Calculated properties

DFT-r2SCAN predicts that NbNi2B2 (Cmc21) has a main component Vzz of the EFG tensor at Nb of -2.74 ×10²¹ V/m², a quadrupole asymmetry parameter for niobium of 0.62, a magnitude of the Nb quadrupole coupling constant of 21.2 MHz and a max. NQR freq. (Nb) of 3.42 MHz.
DFT-r2SCAN gives Ni2Rh (Cmcm) a single-crystal elastic constant C11 of 313 GPa, a single-crystal elastic constant C12 of 177 GPa, a single-crystal elastic constant C13 of 185 GPa, a single-crystal elastic constant C22 of 325 GPa, a single-crystal elastic constant C23 of 185 GPa and a single-crystal elastic constant C33 of 317 GPa.
r2SCAN+rVV10 gives C12H8Cl2N4Ni (Fdd2) a Bader partial charge averaged over Ni sites of 1.17 e, a Bader partial charge averaged over C sites of 0.36 e, a Bader partial charge averaged over N sites of -1.29 e, a Bader partial charge averaged over H sites of 0.12 e and a Bader partial charge averaged over Cl sites of -0.64 e.
DFT-r2SCAN gives the (10-11) surface of ScPd5 (P6/mmm) a specific surface energy of 0.90 J m⁻².
DFT-HSE06 gives Fe6GeGa (P-6m2) (remark: doubtful) an E_form of -0.10 eV atom⁻¹.
r2SCAN+rVV10 predicts that Ba3As2S8 (P21/c) has an electron band mass of 0.72 m₀.
r2SCAN+rVV10 gives a bismuth tellurobromide/bismuth telluroiodide van der Waals heterostructure an interface binding energy of 9.50 meV Å⁻² and an interlayer spacing of 3.561 Å.
DFT-r2SCAN gives BaCu2Al (P63/mmc) a DOS(EF) of 0.49 per eV per atom.
r2SCAN+rVV10 shifted to the HSE06 gap predicts that Cs2Ni3Se4 (Fmmm) has a calculated blueshift of the absorption onset from the bandgap of 0.46 eV, a direct-transition absorption onset at α = 10 × 10⁴ cm⁻¹ of 2.64 eV, an absorption coefficient at 589 nm from direct transitions of 0.00 per μm and a photovoltaic efficiency limit of a 0.5 μm film from direct optical transitions of 11.6 %.
r2SCAN+SOC predicts that ScPt2Ga (P63/mmc) has an E_form of -1.09 eV atom⁻¹.
HSE06 with spin–orbit coupling gives electrons in Cu2CrS4 (I-42m) a Seebeck coefficient S at T = 600 K and doping concentration 1e+18 cm⁻³ of -745 μV/K, a Seebeck coefficient S at T = 600 K and doping concentration 1e+19 cm⁻³ of -547 μV/K, a Seebeck coefficient S at T = 600 K and doping concentration 1e+20 cm⁻³ of -354 μV/K and a Seebeck coefficient S at T = 600 K and doping concentration 1e+21 cm⁻³ of -186 μV/K.
DFT-r2SCAN gives Y3Pd8Cu (R3m) an unscreened Drude plasma frequency ħω_p of 3.27 eV, a lowest principal unscreened plasma frequency of 3.05 eV, a lowest bulk plasmon energy of 9.36 eV, a solar energy absorption of an opaque layer of 40 %, a VLT (10 nm film) of 21 % and a bandwidth of hyperbolic dispersion of 0.00 eV.
r2SCAN shifted to the HSE06 gap predicts that half-Heusler ZrNiSn has an absorption coefficient at 589 nm from direct transitions of 46 per μm and a photovoltaic efficiency limit of a 0.5 μm film from direct optical transitions of 10.5 %.
r2SCAN+rVV10 gives ScInS3 (Cmc21) an average vibrational frequency of the scandium atoms of 199 cm⁻¹, an average vibrational frequency of the indium atoms of 123 cm⁻¹ and an average vibrational frequency of the sulfur atoms of 241 cm⁻¹.
DFT-r2SCAN predicts that Na2S5 (Pnma) has an αe of 2.97, an electron polaron stabilization energy of 74 meV, an effective mass of the electron polaron of 3.2 m₀, a Frohlich coupling strength for holes of 3.00, a binding energy E_pol of a hole polaron of 75 meV and a polaron effective mass mp* (holes) of 3.3 m₀.
PET-OMat-S (machine-learned potential) predicts that HgCdZn2Se4 (Pmm2) has an E_form of -0.54 eV atom⁻¹.
r2SCAN+rVV10 predicts that Cs2ZrSe3 (Cmcm) has a formation energy relative to the convex hull of 0.0 meV atom⁻¹, a cohesive energy of the solid of 4.25 eV atom⁻¹ and a crystal density of 4.47 g/cm^3.
r2SCAN+SOC predicts that the (11-20) surface of Ta3NbC2N2 (P-6m2) (7.4 Å film) (remark: doubtful: it includes the strain energy of another functional's geometry) has a specific surface energy of 2.91 J m⁻².
r2SCAN+U gives Na6Ni3MnSb2O12 (P2) a calculated VBM–CBM gap of 1.87 eV.
r2SCAN+rVV10 gives amorphous 69.9ZnO·7.5In2O3·14GeO2·8.6SiO2 (remark: a learned potential made the glass; this method failed its lab check; its conductivities tend to be low) an Allen-Feldman thermal conductivity at 100 K of 0.443 W m-1 K-1, an Allen-Feldman thermal conductivity at 150 K of 0.562 W m-1 K-1, an Allen-Feldman thermal conductivity at 200 K of 0.638 W m-1 K-1, an Allen-Feldman thermal conductivity at 250 K of 0.688 W m-1 K-1, an Allen-Feldman thermal conductivity at 400 K of 0.764 W m-1 K-1 and an Allen-Feldman thermal conductivity at 500 K of 0.787 W m-1 K-1.
vdW-DF3-opt1 gives Ba2Ti2SnO8 (C2/m) (remark: doubtful) a directional harmonic mean hole mass ⟨1/mh*⟩⁻¹ of 1.408 m₀.
DFT-r2SCAN predicts that the (1 0 0) facet of L10 NiPt (top layer a half-occupied layer of Ni, then Pt) has an outward displacement of the outermost Ni atoms relative to the slab centre of -0.28 Å.
DFT-r2SCAN gives ScTaCo2Sb2 (Pmn21) a main component Vzz of the EFG tensor at Sc of 0.95 ×10²¹ V/m², a quadrupole asymmetry parameter for scandium of 0.30, a magnitude of the Sc quadrupole coupling constant of 5.04 MHz, a max. NQR freq. (Sc) of 1.07 MHz, a main component Vzz of the EFG tensor at Ta of -3.01 ×10²¹ V/m² and a quadrupole asymmetry parameter for tantalum of 0.54.
r2SCAN+rVV10 predicts that InGa3P4 (P-4m2) (remark: doubtful) has an electron band mass of 0.20 m₀.
DFT-r2SCAN predicts that TaSBr (F-43m) has a depth of the opposite-spin VBM below the overall VBM of 0.52 eV and an energy of the other spin channel's band edge above the conduction band minimum of 0.25 eV.
r2SCAN+rVV10 predicts that neutral antisite molybdenum on the cobalt sublattice (Mo_Co) in TaMoRh3Co3 (P-6m2) (24-atom cell, from the pure elements) has an energy of formation of 0.65 eV.
r2SCAN with spin–orbit coupling gives electrons in RhIn3 (P42/mnm) (remark: The undoped crystal's own electrons and holes change the coefficient by 10 μV/K or more up to 10²¹ per cm³ at 300 K, up to 10²¹ at 600 K and up to 10²¹ at 900 K, and the second set's often at heavier doping and lower temperature too. Those values, of which some even have their sign reversed, hang on the overlap, and on giving electrons and holes the same relaxation time. HSE06 gives these bands no gap) a Seebeck coefficient S at T = 600 K and doping concentration 1e+18 cm⁻³ of -6 μV/K, a Seebeck coefficient S at T = 600 K and doping concentration 1e+19 cm⁻³ of -6 μV/K, a Seebeck coefficient S at T = 600 K and doping concentration 1e+20 cm⁻³ of -6 μV/K and a Seebeck coefficient S at T = 600 K and doping concentration 1e+21 cm⁻³ of -7 μV/K.
r2SCAN+rVV10 predicts that C28H22CuN8O6 (P-1) has a main component Vzz of the EFG tensor at Cu of -2.98 ×10²¹ V/m², a quadrupole asymmetry parameter for copper of 0.69, a magnitude of the Cu quadrupole coupling constant of 15.8 MHz and a max. NQR freq. (Cu) of 8.53 MHz.
DFT-r2SCAN predicts that SrMg2Zn4 (I4/mmm) has a Bader partial charge averaged over Sr sites of 1.31 e, a Bader partial charge averaged over Mg sites of 1.47 e and a Bader partial charge averaged over Zn sites of -1.06 e.
SCAN+rVV10 gives B4PAs2Sb (Pmm2) (+0.5% biaxial strain in the (100) plane) an atomic volume of 14.2 A^3/atom.
PET-MAD (a learned potential that was trained on r2SCAN), at its own relaxed structure and not DFT's gives LaCu2 (P6/mmm) an E_form of -0.20 eV atom⁻¹.
r2SCAN+rVV10 shifted to the HSE06 gap predicts that InSb2S4F (C2/m) has a long-wavelength limit of the optical refractive index n∞ of 3.04, an optical dielectric constant of 9.25, a RI at 589 nm of 3.59, a zero-frequency electronic birefringence Δn(0) of 0.504, a birefringence at 589 nm of 0.809 and a direct-transition absorption onset at α = 1 × 10⁴ cm⁻¹ of 1.98 eV.